Compound	Space group	System	Method	Remark	Result
RbBe2VF8	R-3	-	r2SCAN + SOC	-	orbital moments (spins along c, V) -0.026 μB; orbital moments (spins along a, V) -0.038 μB
ThCl4	I41/a	at 300 K	r2SCAN+rVV10	-	frequency below which heat is carried in 100 nm grains (50%) 34 cm-1; frequency below which heat is carried in 100 nm grains (90%) 101 cm-1
In7AlAs8	F-43m	interstitial As	r2SCAN+rVV10 with HSE06 band edges	-	transition level above valence band (+3/+2) 0.02 eV; transition level below conduction band (+3/+2) 0.67 eV; transition level above valence band (+2/+1) 0.07 eV; transition level below conduction band (+2/+1) 0.62 eV; transition level above valence band (+1/0) 0.24 eV; transition level below conduction band (+1/0) 0.46 eV
AsBe₂P₃Sn₂(111̄)	#5	P termination above BeSn, from the bulk band edges	HSE	-	surface electron affinity 4.1 eV
La₂O₇Zr₂ pyrochlore	-	Hf_La	r2SCAN with HSE06 band edges	further charges may be stable	transition level above valence band (+1/-1) 4.40 eV; transition level below conduction band (+1/-1) 1.20 eV; transition level above valence band (-1/-3) 4.62 eV; transition level below conduction band (-1/-3) 0.98 eV
4H-CSi	-	C_Si-Va_Si	HSE	C_Si–v_Si can rearrange into a lower defect; v_Si can rearrange into a lower defect	binding energy (positive if they attract) (Fermi level at mid-gap) 0.29 eV; binding energy (positive if they attract) (between neutral defects) 0.41 eV
Ag2Ga2Bi	P4/mbm	-	r²SCAN	-	states at Fermi level with spin-orbit coupling 0.37 per eV per atom
Ag₃CuIn₄Te₈	#81	-	r2SCAN+rVV10 and r2SCAN	signs depend on the cell's orientation	piezoelectric strain coefficient (d14) 3.9 pC/N; piezoelectric strain coefficient (d15) -0.4 pC/N; piezoelectric strain coefficient (d31) 0.1 pC/N; piezoelectric strain coefficient (d36) 2.7 pC/N